DFT results

Experimentally, NbLiO3 (R3c) has a size of the birefringence of 0.09 (single crystal, at 589 nm) and a refractive index of 2.23.
Q: What does r²SCANh, of the electrons alone, at long wavelengths give for ilmenite-type NbLiO3?
A: The linear birefringence is 0.361 and the index of refraction (n) is 1.997.